DFT results

| crystal | symmetry | case | method | result |
|---|---|---|---|---|
| KNa2O2H | I4mm, no. 107 | Cl substitutional on O, 2a (0, 0, 0.36) | DFT-HSE06 | (0/+1) level relative to the valence band maximum 3.80 eV; (0/+1) level's depth below the conduction band minimum 0.04 eV |
| Cd4Cu7As | Pnnm, no. 58 | - | DFT-r2SCAN | reflectivity at 450 nm 63 %; reflectivity at 550 nm 65 %; reflectivity at 633 nm 67 %; reflectivity at 650 nm 68 % |